Calculated properties

r²SCAN gives Ba3Lu2O6(001) in #139 (top layer O, then Ba) an outward relaxation of surface O atoms relative to the slab center of -0.04 Å.
r²SCAN predicts that the (010) surface of BaSr(O2)2 in C2/m (ending in BaSr(O2)2 over BaSr(O2)2) has an outward relaxation of surface Ba atoms relative to the slab center of 0.03 Å and an outward relaxation of surface Sr atoms relative to the slab center of -0.20 Å.
r2SCAN+rVV10 gives La5RuTe2(010) in #55 (top layer La, then Te) an outward relaxation of surface La atoms relative to the slab center of -0.09 Å.
r2SCAN+rVV10 gives Mg2Sn2AsP3(001) in #5 (top layer a half layer of As, then Mg) an outward relaxation of surface As atoms relative to the slab center of -0.32 Å.
r²SCAN gives the (010) surface of La2Al3Ge4 in Cmce (ending in half a plane of Al over Ge) an outward relaxation of surface Al atoms relative to the slab center of -0.35 Å.
r2SCAN+rVV10 gives Ba3Sb2O(010) in #55 (top layer Ba, then O) an outward relaxation of surface Ba atoms relative to the slab center of -0.11 Å.
r²SCAN predicts that the (001) surface of Sc2Mo3Ge4 in Pnma (ending in half a plane of Mo over 2 Ge, Ge, Mo2Ge, 2 Sc, 2 Sc, Mo2Ge, Ge, 2 Ge, 2 Mo and 2 Ge) has an outward relaxation of surface Mo atoms relative to the slab center of -0.39 Å.
r²SCAN predicts that the (101) face of Ni2B (dinickel boride) in #140 (top layer Ni, then B) has an outward relaxation of surface Ni atoms relative to the slab center of -0.08 Å.
r²SCAN predicts that Ca3Cu4Si4(010) in #71 (top layer Ca3Cu4Si4, then Ca3Cu4Si4) has an outward relaxation of surface Ca atoms relative to the slab center of -0.10 Å and an outward relaxation of surface Si atoms relative to the slab center of 0.07 Å.
r²SCAN predicts that monoclinic Cr3Se4(20-1) (top layer Se, then Cr) has an outward relaxation of surface Se atoms relative to the slab center of 0.00 Å.
r²SCAN gives Cu3VTe2Se2(110) in #35 (top layer a half layer of Cu, then Te) an outward relaxation of surface Cu atoms relative to the slab center of -0.36 Å.
r2SCAN+rVV10 gives the (01-11) surface of Na2(NH3)2B12H12 in P-3m1 (ending in half a plane of H over half a plane of H and H2B) an outward relaxation of surface H atoms relative to the slab center of -0.02 Å.
r²SCAN predicts that BaH2TeO2F4(110) in #31 (top layer a half layer of H2F2, then F) has an outward relaxation of surface H atoms relative to the slab center of 0.24 Å and an outward relaxation of surface F atoms relative to the slab center of 0.45 Å.
r²SCAN predicts that YbNi4Cd(100) in #216 (top layer a half layer of Cd, then 2 Ni) has an outward relaxation of surface Cd atoms relative to the slab center of -0.07 Å.
r²SCAN gives NiPtSb4(100) in #10 (top layer a half layer of Ni, then Sb) an outward relaxation of surface Ni atoms relative to the slab center of -0.66 Å.
r²SCAN predicts that SrRh2Ge2(101) in #139 (top layer a half layer of Sr, then Rh) has an outward relaxation of surface Sr atoms relative to the slab center of -0.12 Å.